## CoCrB2O6 [C2/c]
r2SCAN+U results
shear modulus: 134 GPa
E: 335 GPa